DFT (r2SCAN) run on Nb2Co2SiGe (P-4m2) finished: unit cell volume = 89.32 Å³, number of formula units Z = 1
DFT (r2SCAN) run on La2ON (R-3m, rhombohedral) finished: conventional cell volume (hexagonal axes) = 213.4 Å³, number of formula units Z = 3, volume per atom = 17.78 Å³
DFT (r2SCAN) run on MgGa3Al2 (Cmmm, orthorhombic) finished: unit-cell volume = 206.5 Å³, number of formula units Z = 2, volume per atom = 17.21 Å³
PET-MAD-S 1.6 (machine-learned potential) run on NiGe (P4/nmm) finished: cell volume (4 atoms) = 52.06 Å³, volume per atom = 13.01 Å³
PET-OMat-S (machine-learned potential) run on K2HgSiSe4 (I-42m) finished: unit-cell volume (Z = 2) = 462.9 Å³, volume per atom = 28.93 Å³
rigid-ion Morse (force field) run on CaSrTi2O6 (P4/mmm) finished: cell volume = 117.3 Å³, number of atoms in the cell = 10, volume per atom = 11.73 Å³
DFT-LDA run on IrCo4Ni2 (Cm, monoclinic) finished: cell volume V = 149.2 Å³, number of formula units Z = 2, volume per atom = 10.66 Å³
rMS-RPBEl run on Ca2Mg3Ga (R-3m, rhombohedral) finished: unit cell volume (hexagonal axes) = 488.6 Å³, number of formula units Z = 3
PET-OMat-S (machine-learned potential) run on CoAl6 (Immm) finished: unit cell volume = 209.1 Å³, number of formula units Z = 2, volume per atom = 14.94 Å³
vdW-DF-cx run on MgLu3C (Pm-3m) finished: unit cell volume = 110.5 Å³, number of atoms in the cell = 5
r2SCAN+rVV10 run on Y6VBi2 (P-62m, hexagonal) finished: cell volume V (9 atoms) = 261.6 Å³
DFT (r2SCAN) run on La2InGaO6 (P21/c, monoclinic) finished: unit cell volume = 260.2 Å³, number of formula units Z = 2, volume per atom = 13.01 Å³
DFT (r2SCAN) run on BeCd4SSe4 (R3m, rhombohedral) finished: unit-cell volume (hexagonal axes) = 773.2 Å³, number of atoms in the cell = 30
DFT (PBEsol) run on Ge2P3N (P21) finished: cell volume = 192.5 Å³, number of formula units Z = 2
DFT (r2SCAN) run on MgZrRuRh (P4mm, tetragonal) finished: unit cell volume = 64.71 Å³, number of formula units Z = 1
BEEF-vdW run on GdAgGe (P-62m, hexagonal) finished: unit-cell volume (9 atoms) = 197.9 Å³, volume per atom = 21.99 Å³
MACE-MPA-0 (machine-learned potential) run on BaNi2Si (Pmmn, orthorhombic) finished: cell volume = 163.2 Å³, number of atoms in the cell = 8, volume per atom = 20.40 Å³
CHGNet 0.3.0 (machine-learned potential) run on AlB2 (P6/mmm, hexagonal) finished: unit cell volume (3 atoms) = 25.57 Å³, volume per atom = 8.523 Å³
DFT-LDA run on VMo8 (I4/mmm, tetragonal) finished: unit cell volume (Z = 2) = 266.0 Å³
DFT (r2SCAN) run on Sr2PbSiCl2 (C2/c, monoclinic) finished: cell volume V = 759.1 Å³, number of formula units Z = 4
DFT (r2SCAN) run on Y4SiPTe2 (Imma) finished: unit-cell volume = 857.9 Å³, number of formula units Z = 4
PBEsol+D3(BJ) run on BaSr2Ca3 (P4/mmm, tetragonal) finished: cell volume (Z = 1) = 264.6 Å³
DFT (r2SCAN) run on ScNbO4 (P2/c, monoclinic) finished: volume of the unit cell = 158.0 Å³, number of formula units Z = 2
PET-OMAD-S (machine-learned potential) run on SrGeTeS6 (P-31c, trigonal) finished: unit cell volume (18 atoms) = 439.9 Å³
revPBE+D3 run on α-BeCl2 (Ibam, orthorhombic) finished: unit-cell volume = 258.4 Å³, number of atoms in the cell = 12
r2SCAN+rVV10 run on TlCaF5·H2O (Cm) finished: cell volume V (20 atoms) = 243.6 Å³
DFT (PBEsol) run on Sc6AlGaO (F-43m, cubic) finished: conventional cell volume = 659.2 Å³, number of atoms in the cell = 36
DFT (r2SCAN) run on InSn4 (Cmmm, orthorhombic) finished: volume of the conventional unit cell (10 atoms) = 273.1 Å³
PET-MAD-S 1.6 (machine-learned potential) run on Ta3W2Mo3 (Imm2, orthorhombic) finished: volume of the unit cell = 265.1 Å³, number of atoms in the cell = 16
DFT (r2SCAN) run on Ca5PdO6 (C2/m, monoclinic) finished: conventional cell volume (Z = 2) = 319.4 Å³, volume per atom = 13.31 Å³
DFT (PBEsol) run on CsNaPb2F6 (R3, rhombohedral) finished: unit cell volume (hexagonal axes, 30 atoms) = 581.0 Å³
SevenNet-l3i5 (machine-learned potential) run on PdMn7 (Fm-3m) finished: conventional cell volume (Z = 4) = 360.4 Å³